At the HSE06 + spin-orbit coupling level, the In0.25Al0.1875Ga0.5625As–AlxGa1−xAs (x = 0.1875) heterointerface, (001) orientation, at the in-plane lattice constant of GaAs shows a conduction band offset of Al0.1875Ga0.8125As with respect to In0.25Al0.1875Ga0.5625As of 0.158 eV, a valence band offset of In0.25Al0.1875Ga0.5625As with respect to Al0.1875Ga0.8125As of 0.111 eV, a computed band gap Eg of In0.25Al0.1875Ga0.5625As of 1.26 eV and a computed band gap Eg of Al0.1875Ga0.8125As of 1.53 eV.

At the HSE06 + spin-orbit coupling level, the AlP–GaAs1−xPx (x = 0.6875) heterointerface, (001) orientation, at the in-plane lattice constant of AlP shows a conduction band offset of GaAs0.3125P0.6875 with respect to AlP of 0.602 eV, a valence band offset of AlP with respect to GaAs0.3125P0.6875 of -0.855 eV, a computed band gap Eg of AlP of 2.250 eV and a computed band gap Eg of GaAs0.3125P0.6875 of 1.997 eV.

At the HSE06 + spin-orbit coupling level, the InxGa1−xP (x = 0.5)–GaAs1−xPx (x = 0.1875) heterointerface, (001) orientation, at the in-plane lattice constant of GaAs shows a conduction band offset of GaAs0.8125P0.1875 with respect to In0.5Ga0.5P of -0.076 eV, a valence band offset of In0.5Ga0.5P with respect to GaAs0.8125P0.1875 of -0.405 eV, a computed band gap Eg of In0.5Ga0.5P of 1.940 eV and a computed band gap Eg of GaAs0.8125P0.1875 of 1.459 eV.

According to a dielectric-dependent hybrid + spin-orbit coupling, the β-Ga2O3–β-Al0.5In0.25Ga1.25O3 heterointerface, (010) orientation, at the in-plane lattice constant of β-In0.25Ga1.75O3 has a conduction band offset of β-Al0.5In0.25Ga1.25O3 with respect to β-Ga2O3 of 0.254 eV, a computed band gap Eg of β-Ga2O3 of 4.856 eV and a computed band gap Eg of β-Al0.5In0.25Ga1.25O3 of 5.067 eV.

According to HSE06 + spin-orbit coupling, AlAs0.1875Sb0.8125/InAs on InAs0.875P0.125(001) has a conduction band offset of InAs with respect to AlAs0.1875Sb0.8125 of -1.297 eV, a valence band offset of AlAs0.1875Sb0.8125 with respect to InAs of 0.106 eV, a computed band gap Eg of AlAs0.1875Sb0.8125 of 1.493 eV and a computed band gap Eg of InAs of 0.303 eV.

At the a dielectric-dependent hybrid + spin-orbit coupling level, the SrHfxTi1−xO3 (x = 0.75)–BaxSr1−xZrO3 (x = 0.5) heterointerface, (001) orientation, at the in-plane lattice constant of Ba0.5Sr0.5Zr0.75Sn0.25O3 (remark: this method failed a lab check: barrier for electrons) shows a conduction band offset of Ba0.5Sr0.5ZrO3 with respect to SrHf0.75Ti0.25O3 of 0.591 eV.

At the HSE06 + spin-orbit coupling level, Hg0.625Mg0.375Te/Hg0.0625Mg0.9375Te on CdTe(001) shows a conduction band offset of Hg0.0625Mg0.9375Te with respect to Hg0.625Mg0.375Te of 1.275 eV, a valence band offset of Hg0.625Mg0.375Te with respect to Hg0.0625Mg0.9375Te of 0.640 eV, a computed band gap Eg of Hg0.625Mg0.375Te of 0.767 eV and a computed band gap Eg of Hg0.0625Mg0.9375Te of 2.682 eV.

At the a dielectric-dependent hybrid + spin-orbit coupling level, the SrHfxSn1−xO3 (x = 0.75)–LaLuO3 heterointerface, (001) orientation, at the in-plane lattice constant of SrHf0.75Sn0.25O3 (remark: this method failed a lab check: barrier for electrons) shows a conduction band offset of LaLuO3 with respect to SrHf0.75Sn0.25O3 of 0.881 eV.

According to HSE06 + spin-orbit coupling, the Zn0.5625Cd0.4375S0.625Te0.375–HgxMg1−xS (x = 0.5625) heterointerface, (001) orientation, at the in-plane lattice constant of Zn0.4375Mg0.5625Se has a conduction band offset of Hg0.5625Mg0.4375S with respect to Zn0.5625Cd0.4375S0.625Te0.375 of -0.674 eV, a valence band offset of Zn0.5625Cd0.4375S0.625Te0.375 with respect to Hg0.5625Mg0.4375S of 0.887 eV, a computed band gap Eg of Zn0.5625Cd0.4375S0.625Te0.375 of 1.58 eV and a computed band gap Eg of Hg0.5625Mg0.4375S of 1.79 eV.

According to a dielectric-dependent hybrid + spin-orbit coupling, the β-Ga2O3–β-Al0.75In0.5Ga0.75O3 heterointerface, (−201) orientation, at the in-plane lattice constant of β-Ga2O3 has a conduction band offset of β-Al0.75In0.5Ga0.75O3 with respect to β-Ga2O3 of 0.180 eV, a computed band gap Eg of β-Ga2O3 of 5.050 eV and a computed band gap Eg of β-Al0.75In0.5Ga0.75O3 of 4.969 eV.

At the a dielectric-dependent hybrid + spin-orbit coupling level, the β-Al0.25In0.25Ga1.5O3–β-(AlxGa1−x)2O3 (x = 0.25) heterointerface, (−201) orientation, at the in-plane lattice constant of β-Al0.5Ga1.5O3 shows a conduction band offset of β-Al0.5Ga1.5O3 with respect to β-Al0.25In0.25Ga1.5O3 of 0.296 eV, a computed band gap Eg of β-Al0.25In0.25Ga1.5O3 of 5.115 eV and a computed band gap Eg of β-Al0.5Ga1.5O3 of 5.554 eV.

At the HSE06 + spin-orbit coupling level, the InP–In0.5Ga0.5P0.625Sb0.375 heterointerface, (001) orientation, at the in-plane lattice constant of InP shows a conduction band offset of In0.5Ga0.5P0.625Sb0.375 with respect to InP of 0.162 eV, a valence band offset of InP with respect to In0.5Ga0.5P0.625Sb0.375 of -0.596 eV, a computed band gap Eg of InP of 1.38 eV and a computed band gap Eg of In0.5Ga0.5P0.625Sb0.375 of 0.950 eV.

According to HSE06 + spin-orbit coupling, Cd0.5625Mg0.4375S0.0625Te0.9375/Hg0.375Cd0.625Te on CdTe(001) has a conduction band offset of Hg0.375Cd0.625Te with respect to Cd0.5625Mg0.4375S0.0625Te0.9375 of -0.788 eV, a valence band offset of Cd0.5625Mg0.4375S0.0625Te0.9375 with respect to Hg0.375Cd0.625Te of -0.448 eV, a computed band gap Eg of Cd0.5625Mg0.4375S0.0625Te0.9375 of 1.84 eV and a computed band gap Eg of Hg0.375Cd0.625Te of 0.603 eV.

At the HSE06 + spin-orbit coupling level, the GaP–Al0.75Ga0.25As0.5625P0.4375 heterointerface, (110) orientation, at the in-plane lattice constant of GaP shows a conduction band offset of Al0.75Ga0.25As0.5625P0.4375 with respect to GaP of -0.521 eV, a valence band offset of GaP with respect to Al0.75Ga0.25As0.5625P0.4375 of -0.048 eV, a computed band gap Eg of GaP of 2.218 eV and a computed band gap Eg of Al0.75Ga0.25As0.5625P0.4375 of 1.649 eV.

According to HSE06 + spin-orbit coupling, the GaP–AlP heterointerface, (001) orientation, at the in-plane lattice constant of Al0.5Ga0.5P has a conduction band offset of AlP with respect to GaP of -0.570 eV, a valence band offset of GaP with respect to AlP of 0.615 eV, a computed band gap Eg of GaP of 2.18 eV and a computed band gap Eg of AlP of 2.23 eV. As measured, the interface of AlP with GaP (zincblende) has a valence band offset of 0.55 eV (GaP's edge is the higher).

At the HSE06 + spin-orbit coupling level, In0.125Al0.125Ga0.75As0.4375Sb0.5625/Al0.3125Ga0.6875As0.8125Sb0.1875 on InP(001) shows a conduction band offset of Al0.3125Ga0.6875As0.8125Sb0.1875 with respect to In0.125Al0.125Ga0.75As0.4375Sb0.5625 of -0.021 eV, a valence band offset of In0.125Al0.125Ga0.75As0.4375Sb0.5625 with respect to Al0.3125Ga0.6875As0.8125Sb0.1875 of 0.328 eV, a computed band gap Eg of In0.125Al0.125Ga0.75As0.4375Sb0.5625 of 0.769 eV and a computed band gap Eg of Al0.3125Ga0.6875As0.8125Sb0.1875 of 1.075 eV.

According to HSE06 + spin-orbit coupling, In0.4375Ga0.5625P/In0.5625Al0.4375P on GaAs(001) has a conduction band offset of In0.5625Al0.4375P with respect to In0.4375Ga0.5625P of 0.039 eV, a valence band offset of In0.4375Ga0.5625P with respect to In0.5625Al0.4375P of 0.209 eV, a computed band gap Eg of In0.4375Ga0.5625P of 1.955 eV and a computed band gap Eg of In0.5625Al0.4375P of 2.203 eV.

According to HSE06 + spin-orbit coupling, AlAs/In0.5Al0.5P on GaAs(001) has a conduction band offset of In0.5Al0.5P with respect to AlAs of 0.00980 eV, a valence band offset of AlAs with respect to In0.5Al0.5P of 0.218 eV, a computed band gap Eg of AlAs of 1.97 eV and a computed band gap Eg of In0.5Al0.5P of 2.20 eV.

According to HSE06 + spin-orbit coupling, the AlxGa1−xAs (x = 0.1875)–InxGa1−xAs (x = 0.125) heterointerface, (001) orientation, at the in-plane lattice constant of GaAs has a conduction band offset of In0.125Ga0.875As with respect to Al0.1875Ga0.8125As of -0.274 eV, a valence band offset of Al0.1875Ga0.8125As with respect to In0.125Ga0.875As of -0.171 eV, a computed band gap Eg of Al0.1875Ga0.8125As of 1.53 eV and a computed band gap Eg of In0.125Ga0.875As of 1.09 eV.

At the HSE06 + spin-orbit coupling level, the GaAs1−xSbx (x = 0.625)–InxAl1−xAs (x = 0.4375) heterointerface, (001) orientation, at the in-plane lattice constant of GaAs0.375Sb0.625 shows a conduction band offset of In0.4375Al0.5625As with respect to GaAs0.375Sb0.625 of 0.087 eV, a valence band offset of GaAs0.375Sb0.625 with respect to In0.4375Al0.5625As of 0.724 eV, a computed band gap Eg of GaAs0.375Sb0.625 of 0.616 eV and a computed band gap Eg of In0.4375Al0.5625As of 1.427 eV.

At the HSE06 + spin-orbit coupling level, the Si1−xGex (x = 0.09375)–Si heterointerface, (110) orientation, at the in-plane lattice constant of Si0.75Ge0.25 shows a conduction band offset of Si with respect to Si0.90625Ge0.09375 of -0.0519 eV, a valence band offset of Si0.90625Ge0.09375 with respect to Si of 0.0510 eV, a computed band gap Eg of Si0.90625Ge0.09375 of 1.05 eV and a computed band gap Eg of Si of 1.05 eV.

According to a dielectric-dependent hybrid + spin-orbit coupling, the PbTiO3–KxNa1−xNbO3 (x = 0.5) heterointerface, (001) orientation, at the in-plane lattice constant of Ba0.5Sr0.5TiO3 (remark: this method failed a lab check: barrier for electrons) has a conduction band offset of K0.5Na0.5NbO3 with respect to PbTiO3 of -0.457 eV.

According to HSE06 + spin-orbit coupling, GaAs0.8125P0.1875/AlP on GaAs(001) has a conduction band offset of AlP with respect to GaAs0.8125P0.1875 of -0.427 eV, a valence band offset of GaAs0.8125P0.1875 with respect to AlP of 0.854 eV, a computed band gap Eg of GaAs0.8125P0.1875 of 1.46 eV and a computed band gap Eg of AlP of 1.89 eV.

According to HSE06 + spin-orbit coupling, the ZnS–HgxZn1−xS (x = 0.125) heterointerface, (001) orientation, at the in-plane lattice constant of Hg0.125Zn0.875S has a conduction band offset of Hg0.125Zn0.875S with respect to ZnS of -0.430 eV, a valence band offset of ZnS with respect to Hg0.125Zn0.875S of -0.087 eV, a computed band gap Eg of ZnS of 3.286 eV and a computed band gap Eg of Hg0.125Zn0.875S of 2.769 eV.